Computed values

[r2SCAN with spin–orbit coupling] MgAlO(PO4) (space group No. 14), p-type transport (remark: The holes are so heavy that they may hop rather than move in bands, which the calculation assumes): highest power factor over relaxation time (300 K) = 9.5 ×10¹⁰ W/(m K² s), highest power factor over relaxation time (900 K) = 14 ×10¹⁰ W/(m K² s)
[PET-OMat-S (machine-learned potential)] Zn2HgS3 (space group No. 1): volume = 20.3 Å³/atom
[r2SCAN] Y2Pd4AuGe3 (space group No. 115): absorption of a small sphere in water (400 to 700 nm) = 25 μm²/μm³, absorption of a small sphere in water (700 to 1350 nm) = 5.0 μm²/μm³
[r2SCAN] KRuV2O8 (space group C2/m): energy above hull = 16 meV/atom, cohesive energy = 5.35 eV/atom, density = 3.29 g/cm³